Simulation summary

compound, space group, method, result
Er1 Li4 Se8 Y3, R-3m, r2SCAN meta-GGA, "unit-cell volume (hexagonal axes, 48 atoms) 1107 Å³"
Pd1 Pt2 Sc4 Zn1, R-3m, r2SCAN meta-GGA, unit cell volume (hexagonal axes) 428.4 Å³; number of formula units Z 3
SrLaPd4Ge4, P4/mmm, r2SCAN meta-GGA, conventional cell volume 196.7 Å³; number of formula units Z 1
trigonal Se, P3_221, r2SCAN+rVV10, volume of the unit cell (3 atoms) 80.49 Å³
Hg1 O1, P3_112, r2SCAN+D4, unit cell volume (6 atoms) 102.7 Å³
Ti3Cu2Ag, Pmmn, PW91, unit cell volume 183.7 Å³; number of atoms in the cell 12; volume per atom 15.31 Å³
Al3 Fe2 Hf3 Rh1, P-62m, HSE06 hybrid DFT, cell volume (Z = 1) 141.8 Å³; volume per atom 15.76 Å³
CrNi3S4, P-43m, DFT-LDA, unit cell volume 129.5 Å³; number of atoms in the cell 8; volume per atom 16.19 Å³
Ge1 Se1 Te1, C2/c, r2SCAN+rVV10, volume of the unit cell (24 atoms) 735.1 Å³; volume per atom 30.63 Å³
SrPbSn2O6, I-42m, PBE+D3, cell volume V 280.3 Å³; number of atoms in the cell 20
PtCuAl2, P2/m, GGA-PBEsol, volume of the conventional unit cell (4 atoms) 55.73 Å³
IrNiSi2, Pmm2, PET-OMAD-S (machine-learned potential), unit cell volume 49.75 Å³; number of atoms in the cell 4
Nb1 O8 Zr3, P-43m, GGA-PBEsol, unit cell volume 130.7 Å³; number of atoms in the cell 12
Mo3CAs, Cmcm, r2SCAN+SOC, unit cell volume (Z = 4) 272.8 Å³; volume per atom 13.64 Å³
BaAgZrSbO6, P4/nmm, r2SCAN meta-GGA, cell volume (20 atoms) 270.6 Å³
double perovskite Sr2CaUO6, -, r2SCAN meta-GGA, conventional cell volume (Z = 2) 305.0 Å³; volume per atom 15.25 Å³